Calculated properties

compound	symmetry	method	result	lab value
C5H9NO4	Ibam	r2SCAN+rVV10 shifted to the HSE06 gap	refractive index along the a axis at 589 nm 1.67; refractive index nb at 589 nm 1.76; refractive index along the c axis at 589 nm 1.47	-
K2Au2NpSe4	C2/m	r2SCAN+rVV10 shifted to the HSE06 gap	RI (λ = 589 nm, ⊥ ab plane) 2.74; principal refractive index at 589 nm (5° from b) 3.06; n (λ = 589 nm, E at 5° to a) 3.56	-
NaPmSe2	R-3m	r2SCAN+rVV10 shifted to the HSE06 gap	refractive index perpendicular to the c axis at 589 nm 2.62; refractive index along the c axis at 589 nm 2.44	-
ErMoO4F	P21/c	r2SCAN shifted to the HSE06 gap	n(589 nm) at 26° from c 1.96; n (λ = 589 nm, E at 49° to a) 2.02; refractive index nb at 589 nm 2.04	-
CmBrCl2	Pm	r2SCAN+rVV10 shifted to the HSE06 gap	n (λ = 589 nm, E at 29° to a) 2.00; n(589 nm) at 57° from c 2.01; refractive index nb at 589 nm 2.05	-
Mn(HF2)F3	C2/c	r2SCAN+U+rVV10 shifted to the HSE06 gap	refractive index nb at 589 nm 1.61; n(589 nm) at 12° from c 1.67; n (λ = 589 nm, E at 39° to a) 1.81	-
LiCuNb2O6	R3	r2SCAN shifted to the HSE06 gap	refractive index perpendicular to the c axis at 589 nm 2.79; refractive index along the c axis at 589 nm 2.55	-
TlBaMoF6	P-31c	r2SCAN+U shifted to the HSE06 gap	refractive index perpendicular to the c axis at 589 nm 1.73; refractive index along the c axis at 589 nm 1.74	-
K2Bi(IO3)5	Aem2	r2SCAN shifted to the HSE06 gap	refractive index along the a axis at 589 nm 2.02; refractive index nb at 589 nm 2.06; refractive index along the c axis at 589 nm 2.03	-
Fr3KPo2	P-4m2	r2SCAN+rVV10 shifted to the HSE06 gap	refractive index perpendicular to the c axis at 589 nm 2.31; refractive index along the c axis at 589 nm 2.32	-
Zn2ScO2(PO4)	C2/c	r2SCAN shifted to the HSE06 gap	refractive index n for 589 nm light polarised almost normal to the a–b plane 1.82; refractive index nb at 589 nm 1.84; n (λ = 589 nm, E at 5° to a) 1.86	-
KLiSbBr6	P312	r2SCAN+rVV10 shifted to the HSE06 gap	refractive index perpendicular to the c axis at 589 nm 2.09; refractive index along the c axis at 589 nm 2.03	-
C12H28Cd3N30O2	C2	r2SCAN+rVV10 shifted to the HSE06 gap	refractive index nb at 589 nm 1.72; 589 nm index of refraction with vibration direction approximately normal to (100) 1.74; n(589 nm) at 7° from c 1.86	-
Rb3K2AuSb2	R-3m	r2SCAN+rVV10 shifted to the HSE06 gap	refractive index perpendicular to the c axis at 589 nm 2.87; refractive index along the c axis at 589 nm 4.37	-
Ba(OH)I	Pnma	r2SCAN shifted to the HSE06 gap + spin-orbit coupling	refractive index along the a axis at 589 nm 1.91; refractive index nb at 589 nm 1.94; refractive index along the c axis at 589 nm 1.90	-
Cu(BF4)2	C2/m	r2SCAN+rVV10 shifted to the HSE06 gap	refractive index nb at 589 nm 1.36; n (λ = 589 nm, E at 37° to a) 1.39; n(589 nm) at 51° from c 1.42	-
Zn2Fe(PO4)2·4H2O	P21/c	r2SCAN+U shifted to the HSE06 gap	n(589 nm) at 49° from c 1.61; n (λ = 589 nm, E at 19° to a) 1.64; refractive index nb at 589 nm 1.65	refractive index 1.616 (phosphophyllite, at 589 nm, greatest principal value)
Pr(HPO3)(H2PO2)·2H2O	P212121	r2SCAN+rVV10 shifted to the HSE06 gap	refractive index along the a axis at 589 nm 1.61; refractive index nb at 589 nm 1.62; refractive index along the c axis at 589 nm 1.60	-
InBr2	Pnna	r2SCAN+rVV10 shifted to the HSE06 gap	refractive index along the a axis at 589 nm 2.16; refractive index nb at 589 nm 2.11; refractive index along the c axis at 589 nm 2.13	-
TiP4O12	Pbcn	r2SCAN shifted to the HSE06 gap	refractive index along the a axis at 589 nm 1.67; refractive index nb at 589 nm 1.63; refractive index along the c axis at 589 nm 1.72	-
struvite-type TlMgAsO4·6H2O	-	r2SCAN+rVV10 shifted to the HSE06 gap	refractive index along the a axis at 589 nm 1.64; refractive index nb at 589 nm 1.65; refractive index along the c axis at 589 nm 1.65	-
Eu2H2IBr	P4mm	r2SCAN+rVV10 shifted to the HSE06 gap	refractive index perpendicular to the c axis at 589 nm 2.28; refractive index along the c axis at 589 nm 2.24	-
C7H6ClN5Zn	Cc	r2SCAN+rVV10 shifted to the HSE06 gap	n(589 nm) at 42° from c 1.65; n (λ = 589 nm, E at 31° to a) 1.81; refractive index nb at 589 nm 1.83	-
Ba7CoV6O21Cl4	Cmcm	r2SCAN+U shifted to the HSE06 gap	refractive index along the a axis at 589 nm 2.05; refractive index nb at 589 nm 2.04; refractive index along the c axis at 589 nm 1.94	-